[DFT-r2SCAN] CrRh₂Zn [P4/mmm]: bulk modulus B0 = 200 GPa
[PET-MAD-S 1.6 (machine-learned potential)] Mg₄Pt₂Ag [R3̄m]: bulk modulus B0 = 79 GPa
[r2SCAN+U] Hf₂MoO₆ [P1̄]: bulk modulus B0 = 239 GPa
[DFT-r2SCAN] Mn₃Pd₁₂Ag [P4/mmm]: bulk modulus B0 = 161 GPa
[revPBE+D3] zinc-blende GaSb [F-43m]: bulk modulus B0 = 53 GPa [measured: bulk modulus = 56 GPa (zincblende)]
[DFT-r2SCAN] NiRhZn2 [Fm-3m]: bulk modulus B0 = 184 GPa
[r2SCAN+rVV10] ZnGa₂SnN₄ [Pmn2₁]: bulk modulus B0 = 177 GPa
[DFT-r2SCAN] V₂N [Pbcn]: bulk modulus B0 = 284 GPa
[r2SCAN+rVV10] ZnSnAs₂ [P4̄m2]: bulk modulus B0 = 66 GPa
[DFT-r2SCAN] SrPtCuGa₅ [Imm2]: bulk modulus B0 = 80 GPa
[PET-OMat-S (machine-learned potential)] K₂HgSe₂ [I4/mmm]: bulk modulus B0 = 13 GPa
[DFT-r2SCAN] La₃Ir₃O₁₁ [Pn3̄]: bulk modulus B0 = 161 GPa
[DFT-r2SCAN] NiRh₂In₃ [P3̄m1]: bulk modulus B0 = 158 GPa
[DFT-PBEsol] Cs₂InCrCl₆ [Fm3̄m] (remark: not the ground state): bulk modulus B0 = 23 GPa
[DFT-r2SCAN] Sc₂Rh₃In [P3̄m1]: bulk modulus B0 = 160 GPa
[DFT-r2SCAN] Ni₅Rh₄Ir [C2/m]: bulk modulus B0 = 240 GPa
[r2SCAN+rVV10] Pt2NiAl [P4/mmm]: bulk modulus B0 = 236 GPa
[DFT-r2SCAN] MoRhP [Pnma]: bulk modulus B0 = 254 GPa
[r2SCAN+rVV10] Cd₂Zn₂PSe₂Br [P3̄m1]: bulk modulus B0 = 58 GPa
[PET-OMAD-S (machine-learned potential)] Ir₂Cu₅ [C2/m]: bulk modulus B0 = 204 GPa
[DFT-r2SCAN] Ca₂RhPdP₂ [Pmc2₁]: bulk modulus B0 = 92 GPa
[DFT-r2SCAN] ScPd₂ [C2/m]: bulk modulus B0 = 142 GPa
[DFT-r2SCAN] BaPt₄As₆ [C2/c]: bulk modulus B0 = 124 GPa
[r2SCAN+U] SrV2O5 [Cccm]: bulk modulus B0 = 82 GPa